CaTi2Sn2 in P4/nmm by PBEsol → unit cell volume 238.9 Å³, number of formula units Z 2